Simulation summary

Compound; Symmetry; Theory; Result
tetragonal AgCrTi2; P4/mmm; DFT (r2SCAN); cell volume V (Z = 1) 61.80 Å³
NbTiGe2; Pmmm; DFT (PBEsol); "conventional cell volume 63.96 Å³; number of formula units Z 1; volume per atom 15.99 Å³"
tetragonal Ag2Gd; I4/mmm; LAK; cell volume (6 atoms) 142.0 Å³
cubic InZrPd2; Fm-3m; AM05; "conventional cell volume 278.2 Å³; number of atoms in the cell 16; volume per atom 17.39 Å³"
trigonal HfTe2 (hafnium ditelluride); P-3m1; DFT (LDA); "volume of the conventional unit cell 82.09 Å³; number of formula units Z 1; volume per atom 27.36 Å³"
hexagonal KAlF4 (potassium tetrafluoroaluminate); P-62m; DFT (LDA); "conventional cell volume 231.3 Å³; number of atoms in the cell 18"
cubic RhIr6Ti; Fm-3m; DFT (PBEsol); "unit cell volume 447.6 Å³; number of atoms in the cell 32; volume per atom 13.99 Å³"
tetragonal Zr2Si (dizirconium silicide); I4/mcm; SevenNet-l3i5 (machine-learned potential); "unit cell volume 234.1 Å³; number of atoms in the cell 12; volume per atom 19.51 Å³"
tetragonal Ca2CuO2Cl2 (calcium copper oxychloride); I4/mmm; DFT (LDA); "cell volume 207.5 Å³; number of formula units Z 2"
monoclinic Cd2PbSSe2; Cm; DFT (PBEsol); conventional cell volume (12 atoms) 358.9 Å³
Ta4Ru2C3N3; P-62m; DFT (PBE); "unit-cell volume 129.5 Å³; number of formula units Z 1"
Si; Cmcm; PET-OMat-S (machine-learned potential); "unit-cell volume 163.4 Å³; number of atoms in the cell 8"